Calculated properties

- Ba2 F6 Mg1 (I4/mmm, No. 139): DFT (r2SCAN) unit cell volume 264.9 Å³, number of formula units Z 2
- Ag4 Au1 Cu1 Sn6 (R-3, No. 148): DFT (r2SCAN) unit cell volume (hexagonal axes) 803.6 Å³, number of formula units Z 3, volume per atom 22.32 Å³
- niobium arsenide (NbAs) (P6_3mc, No. 186): DFT (r2SCAN) unit cell volume 85.48 Å³, number of formula units Z 2
- Nb3 P4 V1 (P3m1, No. 156): HISS unit cell volume 120.5 Å³, number of atoms in the cell 8, volume per atom 15.06 Å³
- orthorhombic perovskite bismuth indate (Pna2_1, No. 33): DFT (r2SCAN) unit cell volume 283.2 Å³, number of atoms in the cell 20, volume per atom 14.16 Å³
- Mo1 Ta1 Ti2 W2 (Amm2, No. 38): DFT (r2SCAN) unit cell volume 196.0 Å³, number of formula units Z 2
- perovskite yttrium chromite: PBE+U unit cell volume (20 atoms) 227.2 Å³, volume per atom 11.36 Å³
- In2 S1 Se1 (R3m, No. 160): PBE+D3 unit cell volume (hexagonal axes) 340.0 Å³, number of formula units Z 3
- Mo1 Ta1 (P4/nmm, No. 129): PET-OMAD-S (machine-learned potential) unit cell volume 65.60 Å³, number of formula units Z 2
- As1 Ba1 F1 (Cmcm, No. 63): PET-MAD-S 1.6 (machine-learned potential) unit cell volume 287.0 Å³, number of formula units Z 4
- Fe7 N2 (C222_1, No. 20): DFT (r2SCAN) unit cell volume 382.3 Å³, number of formula units Z 4
- Ba2 Nb1 O6 Sb1 (Amm2, No. 38): MACE-MPA-0 (machine-learned potential) unit cell volume (Z = 2) 320.5 Å³
- C2 Sn1 Ti6 Tl1 (Fm-3m, No. 225): DFT (r2SCAN) unit cell volume 607.0 Å³, number of formula units Z 4
- Nb1 Pt4 (I4/m, No. 87): MS0 unit cell volume 151.3 Å³, number of formula units Z 2, volume per atom 15.13 Å³
- copper indium diselenide (CuInSe2) (Fdd2, No. 43): MACE-MPA-0 (machine-learned potential) unit cell volume 813.7 Å³, number of atoms in the cell 32
- OsTe2 (Pa-3): DFT (r2SCAN) unit cell volume 267.2 Å³, number of formula units Z 4
- Cd2 Se1 Te1 (R-3m, No. 166): DFT (PBEsol) unit cell volume (hexagonal axes) 293.2 Å³, number of formula units Z 3
- Rb3 Sb1 Te3 (R3m, No. 160): DFT (PBEsol) unit cell volume (hexagonal axes) 866.3 Å³, number of atoms in the cell 21
- Se1 Te7 W4 (P6_3mc, No. 186): r²SCAN+rVV10 unit cell volume 603.6 Å³, number of atoms in the cell 24
- Co1 F6 Pt1 (R-3, No. 148): DFT (r2SCAN) unit cell volume (hexagonal axes) 294.2 Å³, number of atoms in the cell 24
- F3 K1 Pd1 (I4/mcm, No. 140): DFT (r2SCAN) unit cell volume (20 atoms) 304.6 Å³, volume per atom 15.23 Å³
- C1 Ge2 Pb5 (I-42m, No. 121): DFT (r2SCAN) unit cell volume (16 atoms) 482.4 Å³
- As2 Cs1 Hg3 (P-3m1, No. 164): DFT (r2SCAN) unit cell volume (Z = 1) 190.6 Å³, volume per atom 31.77 Å³
- CaLa2As2I2 (R-3m): DFT (PBE) unit cell volume (hexagonal axes) 774.3 Å³, number of atoms in the cell 21
- Cd3 Hg3 Se1 Te5 (P3m1, No. 156): DFT (r2SCAN) unit cell volume 412.5 Å³, number of atoms in the cell 12
- CdSn2ZnO4 (Imm2): vdW-DF-cx unit cell volume 268.4 Å³, number of formula units Z 2
- C54 TiSi2 (Fddd): PET-OMat-S (machine-learned potential) unit cell volume (24 atoms) 339.4 Å³
- Ca1 Na1 P1 (F-43m, No. 216): r²SCAN+rVV10 unit cell volume 305.8 Å³, number of formula units Z 4
- Cd1 Hg1 Te2 (P-4m2, No. 115): DFT (r2SCAN) unit cell volume 141.7 Å³, number of atoms in the cell 4, volume per atom 35.43 Å³
- Na2 Nb1 O6 Ta1 (R3, No. 146): SevenNet-l3i5 (machine-learned potential) unit cell volume (hexagonal axes) 372.1 Å³, number of atoms in the cell 30, volume per atom 12.40 Å³
- In1 N3 Sc1 Y1 (P3m1, No. 156): DFT (PBE) unit cell volume 78.86 Å³, number of formula units Z 1
- Ag3 Al6 Ni1 (P-3m1, No. 164): DFT (r2SCAN) unit cell volume 330.8 Å³, number of formula units Z 2, volume per atom 16.54 Å³